Computed values

We ran r2SCAN+rVV10 on ThCe2Rb3Se6 in C2/m, no. 12 and found that its nearest neighbours (Th–Se) is 2.94 Å, its nearest neighbours (Ce–Se) is 3.02 Å and its nearest neighbours (Rb–Se) is 3.41 Å.
When KTa3O6(TeO3)2 in Pbcm is calculated with r2SCAN, the nearest neighbours (Ta–O) is 1.85 Å, the nearest neighbours (Te–O) is 1.88 Å and the nearest neighbours (K–O) is 2.90 Å.
When Al3GaBa in I4mm, no. 107 is calculated with r2SCAN, the nearest neighbours (Ga–Al) is 2.66 Å and the nearest neighbours (Ba–Ga) is 3.46 Å.
When CsBe2UF8 in R32 is calculated with r2SCAN+U, the nearest neighbours (Be–F) is 1.48 Å, the nearest neighbours (U–F) is 2.34 Å and the nearest neighbours (Cs–F) is 3.09 Å.
We ran r2SCAN on SnAg2La2Si in P3m1, no. 156 and found that its nearest neighbours (Ag–Si) is 2.71 Å, its nearest neighbours (Ag–Sn) is 2.72 Å, its nearest neighbours (La–Si) is 3.19 Å and its nearest neighbours (La–Ag) is 3.27 Å.
When CaPt12B6 in R-3m is calculated with r2SCAN, the nearest neighbours (Pt–B) is 2.10 Å and the nearest neighbours (Ca–B) is 3.48 Å.
When Co4Fe3Ti in Pmmm, no. 47 is calculated with r2SCAN, the nearest neighbours (Fe–Co) is 2.45 Å and the nearest neighbours (Ti–Co) is 2.49 Å.
We ran r2SCAN+rVV10 on C13H10BrN3O in P-1, no. 2 and found that its nearest neighbours (H–N) is 1.03 Å, its nearest neighbours (C–H) is 1.08 Å, its nearest neighbours (C–O) is 1.23 Å, its nearest neighbours (C–N) is 1.31 Å, its nearest neighbours (C–C) is 1.38 Å and its nearest neighbours (C–Br) is 1.90 Å.
We ran r2SCAN on NiMgY4 in F-43m, no. 216 and found that its nearest neighbours (Y–Ni) is 2.80 Å, its nearest neighbours (Mg–Mg) is 3.05 Å and its nearest neighbours (Y–Mg) is 3.33 Å.
When IrMoP in Pnma, no. 62 is calculated with r2SCAN, the nearest neighbours (Ir–P) is 2.26 Å and the nearest neighbours (Mo–P) is 2.30 Å.
When FrAlP2S7 in C2 is calculated with r2SCAN+rVV10, the nearest neighbours (P–S) is 2.02 Å, the nearest neighbours (Al–S) is 2.41 Å and the nearest neighbours (Fr–S) is 3.58 Å.
When Al3AgAs2Te2 in P-4m2, no. 115 is calculated with r2SCAN+rVV10, the nearest neighbours (Al–As) is 2.48 Å, the nearest neighbours (Al–Te) is 2.61 Å and the nearest neighbours (Ag–Te) is 2.76 Å.
When Pd4Sr2LiAs3 in P-4m2, no. 115 is calculated with r2SCAN, the nearest neighbours (Pd–As) is 2.47 Å, the nearest neighbours (Li–Pd) is 2.53 Å and the nearest neighbours (Sr–As) is 3.30 Å.
We ran r2SCAN on ZnCdMg2S4 in I-42m, no. 121 and found that its nearest neighbours (Zn–S) is 2.35 Å, its nearest neighbours (Mg–S) is 2.45 Å and its nearest neighbours (Cd–S) is 2.55 Å.
When trirutile zinc antimonate is calculated with r2SCAN, the nearest neighbours (Sb–O) is 1.98 Å and the nearest neighbours (Zn–O) is 2.06 Å.
When RbNbWO6 in Imma is calculated with r2SCAN, the nearest neighbours (W–O) is 1.90 Å, the nearest neighbours (Nb–O) is 1.96 Å and the nearest neighbours (Rb–O) is 3.14 Å.
We ran r2SCAN+rVV10 on Ag3TeS3I in R3m and found that its nearest neighbours (Te–S) is 2.39 Å, its nearest neighbours (Ag–S) is 2.56 Å and its nearest neighbours (Ag–I) is 2.89 Å.
We ran r2SCAN on Ca4Sr2Ba5 in C2/m, no. 12 and found that its nearest neighbours (Ca–Ca) is 3.93 Å, its nearest neighbours (Ba–Ca) is 4.08 Å, its nearest neighbours (Sr–Ca) is 4.10 Å and its nearest neighbours (Ba–Ba) is 4.14 Å.
When InRu5V4 in P4/mmm, no. 123 is calculated with r2SCAN, the nearest neighbours (V–Ru) is 2.50 Å and the nearest neighbours (Ru–In) is 2.88 Å.
When Zn4MgBa2Ge3 in P-4m2, no. 115 is calculated with r2SCAN, the nearest neighbours (Zn–Ge) is 2.60 Å, the nearest neighbours (Mg–Zn) is 2.72 Å and the nearest neighbours (Ba–Ge) is 3.38 Å.
When KPbMoF6 in P-31c is calculated with r2SCAN+U, the nearest neighbours (Mo–F) is 2.07 Å, the nearest neighbours (Pb–F) is 2.47 Å and the nearest neighbours (K–F) is 2.64 Å.
We ran r2SCAN on Ag3Zn2Al in Cmmm and found that its nearest neighbours (Ag–Zn) is 2.72 Å and its nearest neighbours (Ag–Al) is 2.74 Å.
We ran r2SCAN on V4ZrB2 in Cmmm, no. 65 and found that its nearest neighbours (B–B) is 1.78 Å, its nearest neighbours (V–B) is 2.33 Å and its nearest neighbours (Zr–B) is 2.58 Å.
We ran r2SCAN on rock-salt VN in Fm-3m and found that its nearest neighbours (V–N) is 2.07 Å.
We ran r2SCAN+U on FeSrKF6 in P312, no. 149 and found that its nearest neighbours (Fe–F) is 1.96 Å, its nearest neighbours (Sr–F) is 2.45 Å and its nearest neighbours (K–F) is 2.54 Å.
We ran r2SCAN+U+rVV10 on PuCu2I8 in C2/m, no. 12 and found that its nearest neighbours (Cu–I) is 2.54 Å and its nearest neighbours (Pu–I) is 2.98 Å.
When Rb2H7P3O9 in P-1, no. 2 is calculated with r2SCAN, the nearest neighbours (H–O) is 1.00 Å, the nearest neighbours (H–P) is 1.40 Å, the nearest neighbours (P–O) is 1.49 Å and the nearest neighbours (Rb–O) is 2.87 Å.
We ran r2SCAN on In2Ni2CoSc5 in P4/mbm, no. 127 and found that its nearest neighbours (Sc–Ni) is 2.57 Å, its nearest neighbours (Sc–Co) is 2.74 Å and its nearest neighbours (Ni–In) is 2.93 Å.
We ran r2SCAN+rVV10 on ordered Sb2Se2.625S0.375 in P-1, no. 2 and found that its nearest neighbours (Sb–S) is 2.46 Å and its nearest neighbours (Sb–Se) is 2.59 Å.
We ran r2SCAN on Zn5Cu2TiHf2 in P4/mbm, no. 127 and found that its nearest neighbours (Cu–Zn) is 2.44 Å, its nearest neighbours (Hf–Cu) is 2.53 Å and its nearest neighbours (Ti–Zn) is 2.75 Å.
We ran r2SCAN+U+rVV10 on CrGaIn2Br6 in R-3, no. 148 and found that its nearest neighbours (Cr–Br) is 2.53 Å, its nearest neighbours (Ga–Br) is 2.90 Å and its nearest neighbours (In–Br) is 3.35 Å.
We ran r2SCAN on Ni3VZrSc in R3m, no. 160 and found that its nearest neighbours (V–Ni) is 2.44 Å, its nearest neighbours (Zr–Ni) is 2.82 Å and its nearest neighbours (Sc–Ni) is 2.83 Å.